First-principles data

Task: estimate the r²SCAN+U result for Ag₂FeScO₄ (P3̄m1).
Answer: elastic modulus c11 217 GPa, elastic modulus c12 76.8 GPa, elastic modulus c13 88.0 GPa, elastic modulus c33 376 GPa, elastic modulus c44 11.2 GPa and elastic modulus c14 0.5 GPa

Q: What does SevenNet-0 (machine-learned potential) give for CrAg2 (Cmcm) (remark: not the ground state; without LO-TO splitting)?
A: The ω_max(Γ) is 186 cm^-1.

Task: estimate the r²SCAN+rVV10 result for GeBi₂Se₄ (R3̄m).
Answer: minimum optical phonon frequency ω_min at the Γ point (imaginary modes negative) 10.33 cm^-1

Q: What does r²SCAN give for CsCeCu₂As₂ (P3̄m1)?
A: The atomic volume is 25 Å^3/atom.

Task: estimate the LDA+SOC result for Zr2WN3 (C2/m).
Answer: D(E) averaged from about 0.4 eV below to about 0.4 eV above EF 0.382 states/eV per atom

Task: estimate the r²SCAN result for HfNiCuSi2 (I-4m2).
Answer: intraband plasma frequency 4.36 eV, Fermi velocity vF (rms) 6.33 ×10⁵ m/s, λ × ρ0 16.8 ×10⁻¹⁶ Ω m², ħω_p,min 4.23 eV, largest principal plasma frequency 4.42 eV and product of resistivity and electron mean free path along the most favourable axis 16.6 ×10⁻¹⁶ Ω m²

Task: estimate the r²SCAN result for HfZrGe (I4/mmm).
Answer: atomic volume 20 Å^3/atom

Task: estimate the r²SCAN+U+rVV10 shifted to the HSE06 gap result for MoBrCl₃ (P1̄).
Answer: index of refraction at 589 nm for light polarized 34° from the c-axis 2.12, index of refraction at 38° to the b-axis for a wavelength of 589 nm 2.89 and n(589 nm) at 52° from the a axis 3.45

Q: What does r²SCAN+U give for Li3Mn2O5 (P-1)?
A: The formation energy per atom is -2.2 eV atom⁻¹.

Q: What does r²SCAN+U give for double perovskite Lu₂NiMnO₆?
A: The fully spin-polarised energy range at the top of the valence band is 0.37 eV and the energy separation between the spin-up and spin-down conduction band minima is 0.78 eV.

Q: What does HSE06 + SOC give for valence-band holes in gallium orthovanadate (Cmcm)?
A: The thermoelectric power (TEP) at 300 K with doping of 1e+18 per cubic centimetre is 575 μV/K, the thermoelectric power (TEP) at 300 K with doping of 1e+19 per cubic centimetre is 378 μV/K, the thermoelectric power (TEP) at 300 K with doping of 1e+20 per cubic centimetre is 191 μV/K and the thermoelectric power (TEP) at 300 K with doping of 1e+21 per cubic centimetre is 75 μV/K.

Q: What does r²SCAN give for Zr₂TiPb₂C₂ (P3̄m1)?
A: The atomic volume is 18 Å^3/atom.

Q: What does r²SCAN give for CaAlF6 (Fm-3m)?
A: The formation energy per atom is -3.4 eV atom⁻¹.

Task: estimate the r²SCAN+rVV10 result for Mg₂In₂Bi₃ (P1̄).
Answer: atomic volume 29 Å^3/atom

Task: estimate the RPBE result for the Ti₆InBi (211) surface (Pm3̄).
Answer: hydrogen adsorption energy calculated with the RPBE functional -1.00 eV, OH adsorption energy (RPBE) -2.163 eV and RPBE adsorption energy difference ΔE_H − ΔE_OH 1.17 eV

Q: What does r²SCAN give for MnCo5Al4 (R-3m)?
A: The ρ is 6.68 g cm⁻³, the energy relative to the most stable decomposition products is 13 meV per atom, the cohesion energy is 4.57 eV atom⁻¹ and the D(EF) is 0.46 per eV per atom.

Task: estimate the r²SCAN result for CsMnH₃ (P6₃/mmc) (remark: With all its spins parallel, the crystal lies 64 meV per spin above this order in r2SCAN, which is far less than in the model. So its spins don't follow the model, and none of these values can be relied on).
Answer: magnetic transition temperature (MFA) 736 K and θCW -749 K

Task: estimate the r²SCAN+rVV10 result for C₁₄H₁₃NO₆Zn (P1̄).
Answer: formation energy per atom -0.5 eV atom⁻¹

Q: What does r²SCAN give for Zn₄V₂O₉ (P3̄c1)?
A: The αe is 2.38 and the polaron binding energy for electrons is 153 meV.

Q: What does HSE give for C on the O site in silver metagermanate (P2₁2₁2₁) (4a site at (0.19, 0.64, 0.71))?
A: The (2+/0) transition level above the valence band is 0.52 eV, the (2+/0) transition level below the conduction band is 0.79 eV, the (0/-) acceptor level above the valence band is 1.31 eV and the (0/-) acceptor level below the conduction band is 0.00 eV.

Task: estimate the strained cells' stresses (r²SCAN+rVV10) result for Al₂Te₅ (I4/m) (temperature: 300, bands: hse06, carriers: electrons, doping: 19).
Answer: longitudinal elastic modulus (AMSET input) 51 GPa

Task: estimate the HSE06 + SOC result for valence-band holes in Y₂ScIn₃Se₆ (C2/m).
Answer: thermoelectric power (TEP) at 300 K with doping of 1e+18 per cubic centimetre 312 μV/K, thermoelectric power (TEP) at 300 K with doping of 1e+19 per cubic centimetre 135 μV/K and thermoelectric power (TEP) at 300 K with doping of 1e+20 per cubic centimetre 37 μV/K

Task: estimate the r²SCAN result for MgAu2Zn2Ga2 (C2/m).
Answer: elastic modulus c46 -8.5 GPa

Q: What does r²SCAN give for Cr2Pd9In (P4/mmm)?
A: The D(EF) is 1.04 per eV per atom.

Q: What does r²SCAN+rVV10 give for C24H16HgMn2N4S6Sb2 (P-1)?
A: The nearest-neighbour H–C distance is 1.08 Å, the nearest-neighbour N–C distance is 1.32 Å, the C–C nearest-neighbor distance is 1.36 Å, the nearest-neighbour N–Mn distance is 2.23 Å, the nearest-neighbour Hg–S distance is 2.37 Å and the nearest-neighbour Sb–S distance is 2.39 Å.

Task: estimate the r²SCAN result for C₇H₇BrO₂ (P2₁).
Answer: r²SCAN bandgap excluding SOC 4.75 eV

Task: estimate the r²SCAN result for Li2BaP2O7 (C2/c).
Answer: conduction-band effective mass 0.54 m0

Task: estimate the r²SCAN result for Mn₂NiSi (I4̄m2).
Answer: lightness (L*) 76, CIE a* 1, b* 1 and C* (CIELAB color) 2

Task: estimate the HSE06+D3 result for ScAlCl₆ (C2) (remark: without LO-TO splitting).
Answer: ω_max(Γ) 404 cm^-1

Q: What does r²SCAN give for amorphous Tm0.9Zn0.1O1.45 on Ge (remark: a learned potential made the glass; this method failed its lab check)?
A: The density of the dielectric is 8.772 g cm⁻³ and the gate dielectric optical permittivity ε_opt is 3.795.

Q: What does r²SCAN+rVV10 give for In₂TeS₂ (I4₁md)?
A: The in-plane (ab) electron effective mass is 0.25 m0 and the me*[001] is 0.25 m0.

Q: What does a photodiode's simulation (drift-diffusion, with HSE06's gap and AMSET on r²SCAN's bands) give for Cd₃TeSe₂ (Fdd2)?
A: The photodiode 3 dB bandwidth is 13.95 GHz, the product of 3 dB bandwidth and QE is 13.95 GHz, the saturation photocurrent density is 979.6 A/cm² and the QE (λ = 670 nm) is 100 %.